Computed values

crystal  space group  case  method  result
LiCaAs  P-6m2  -  LDA  lowest optical phonon at the zone centre (negative if imaginary) 107.2 cm⁻¹
CaMgSbCl  R-3m, #166  lattice parameters set to CaMgAsCl values  r2SCAN+D3(BJ)  lowest optical phonon at the zone centre (negative if imaginary) 74.10 cm⁻¹
MgNbOsGa  F-43m  -  r2SCAN  lowest optical phonon at the zone centre (negative if imaginary) 161.6 cm⁻¹
ordered Ga0.5Al0.5P  P-4m2, #115  -  PBEsol  lowest optical phonon at the zone centre (negative if imaginary) 90.24 cm⁻¹; mean lattice thermal conductivity at 300 K 40.60 W/(m K); lattice thermal conductivity across the c axis at 300 K 45.17 W/(m K); lattice thermal conductivity along the c axis at 300 K 31.45 W/(m K); mean lattice thermal conductivity at 300 K with a single isotope of each element 41.70 W/(m K)